HSE06 hybrid DFT predicts that trigonal TlMnNpCl<sub>6</sub> (thallium manganese neptunium chloride) (space group P-31c, trigonal) has a calculated band gap of 3.67 eV.
HSE06 hybrid DFT gives a substitutionally disordered alloy of CuIn<sub>x</sub>Ga<sub>1−x</sub>Se<sub>2</sub> (x = 0.75) (space group I-42d, tetragonal) a calculated band gap of 0.90 eV. In experiments on undoped CuIn0.75Ga0.25Se2 (alloy, chalcopyrite, I-42d), the band gap is 1.13 eV.
r2SCAN meta-GGA gives hexagonal TmMn<sub>6</sub>Ga<sub>2</sub>Sn<sub>4</sub> intermetallic (space group P6/mmm, hexagonal) (remark: 4f levels left out) a calculated band gap of 0.00 eV.
r2SCANh predicts that monoclinic KPbBiTeO<sub>6</sub> (space group P2<sub>1</sub>, monoclinic) has a calculated band gap of 2.94 eV.
HSE06 hybrid DFT predicts that the (110) face of monoclinic Y<sub>4</sub>CoAg intermetallic (space group C2/c, monoclinic) (13.5 Å film) has a calculated band gap of 0.00 eV.
GW (G0W0 from HSE06) predicts that monoclinic BeZn<sub>4</sub>Se<sub>2</sub>Te<sub>3</sub> (space group Cm, monoclinic) (at 1 GPa) has a calculated band gap of 2.76 eV.
r2SCAN meta-GGA gives Sc4CoIn3 (space group P4/mmm) a calculated band gap of 0.00 eV.
HSE06 hybrid DFT predicts that ZnAl4O7 (space group C2/c) has a calculated band gap of 5.85 eV.
rVV10 gives monoclinic SiSSe (space group C2/m, monoclinic) (at 4 GPa) a calculated band gap of 1.29 eV.
HSE06 hybrid DFT predicts that monoclinic CeCdCl<sub>6</sub> (cerium cadmium chloride) (space group C2/m, monoclinic) has a calculated band gap of 2.85 eV.
GW (G0W0 from r2SCAN) gives tetragonal K<sub>3</sub>In<sub>2</sub>Br<sub>5</sub> (potassium indium bromide) (space group I4/mmm, tetragonal) (-3.6% biaxial strain in the (100) plane, other dimensions held) a calculated band gap of 2.54 eV.
r2SCAN+U predicts that monoclinic LiHf<sub>2</sub>VF<sub>11</sub> (lithium hafnium vanadium fluoride) (space group C2/m, monoclinic) has a calculated band gap of 2.76 eV.
HSE06 hybrid DFT predicts that tetragonal Mn<sub>6</sub>GaSn intermetallic (space group P4/mmm, tetragonal) (remark: not the ground state) has a calculated band gap of 0.00 eV.
HSE06 hybrid DFT gives tetragonal FrKTl<sub>2</sub>Cl<sub>8</sub> (francium potassium thallium chloride) (space group I-4, tetragonal) a calculated band gap of 3.77 eV.
HSE06 hybrid DFT predicts that rhombohedral CdRhF<sub>6</sub> (cadmium rhodium fluoride) (space group R-3, rhombohedral) has a calculated band gap of 2.21 eV.
r2SCAN meta-GGA gives hexagonal SrCdSi (strontium cadmium silicide) (space group P6<sub>3</sub>/mmc, hexagonal) (on the lattice of SrAgSi) a calculated band gap of 0.00 eV.
HSE06 hybrid DFT predicts that monoclinic CsAuH<sub>4</sub> (cesium gold hydride) (space group C2/c, monoclinic) has a calculated band gap of 4.77 eV.
r2SCAN meta-GGA gives orthorhombic ScAm<sub>2</sub>NbO<sub>7</sub> (scandium americium niobium oxide) (space group Imma, orthorhombic) a calculated band gap of 0.30 eV.
HSE06 hybrid DFT gives monoclinic Na<sub>5</sub>Cr<sub>3</sub>F<sub>14</sub> (sodium chromium fluoride) (space group P2<sub>1</sub>/c, monoclinic) a calculated band gap of 5.11 eV.
r2SCAN meta-GGA gives triclinic Bi<sub>4</sub>Cu<sub>3</sub>V<sub>2</sub>O<sub>14</sub> (bismuth copper vanadium oxide) (space group P-1, triclinic) a calculated band gap of 1.38 eV.
HSE06 hybrid DFT predicts that PdSn3O8 (space group Cmmm) has a calculated band gap of 2.42 eV.
HSE06 hybrid DFT predicts that trigonal SrCa<sub>2</sub>O<sub>3</sub> (strontium calcium oxide) (space group P-3m1, trigonal) has a calculated band gap of 5.00 eV.
HSE06 hybrid DFT predicts that BaZrHf2O7 (space group C2) (on the lattice of BaZrTi2O7) (remark: doubtful: two programs disagree under PBEsol) has a calculated band gap of 5.56 eV.
HSE06 hybrid DFT predicts that Li2BaSrAs2 (space group P-3m1) has a calculated band gap of 1.57 eV.